tetragonal Mn2Ni2IrPtAl2 (P-4m2, no. 115) by r2SCAN meta-GGA -> R at λ = 450 nm 44 %, R at λ = 550 nm 46 %, R at λ = 633 nm 50 %, R at λ = 650 nm 50 %
tetragonal Ba2Au4In3Sn (P-4m2, no. 115) by r2SCAN meta-GGA -> R at λ = 450 nm 58 %, R at λ = 550 nm 64 %, R at λ = 633 nm 68 %, R at λ = 650 nm 69 %